Calculated properties

Task: estimate the r2SCAN meta-GGA result for HfZrGe2O8 (I-4m2).
Answer: second-order elastic constant C11 384 GPa, second-order elastic constant C12 83.5 GPa, second-order elastic constant C13 148 GPa, second-order elastic constant C33 455 GPa, second-order elastic constant C44 93.1 GPa and second-order elastic constant C66 41.4 GPa

Task: estimate the r2SCAN+rVV10 result for C10H26O6P2Sn (P-1).
Answer: second-order elastic constant C44 5.5 GPa, second-order elastic constant C55 3.5 GPa, second-order elastic constant C66 12.5 GPa, second-order elastic constant C14 0.6 GPa, second-order elastic constant C15 -0.2 GPa and second-order elastic constant C16 4.4 GPa